Calculated properties

Calculations on Sc5PtAu4 (space group P4/mmm) with PET-OMat-S (machine-learned potential) yield a conventional cell volume of 194.1 Å³, a number of atoms in the cell of 10 and a volume per atom of 19.41 Å³.

With DFT (r2SCAN), we obtain for CuAg2Au5 (space group I4/mmm) a conventional cell volume of 268.0 Å³ and a number of atoms in the cell of 16.